DFT results

r2SCAN+SOC predicts that MgZr2Pt4Zn in R-3m has an E_f of -0.94 eV per atom.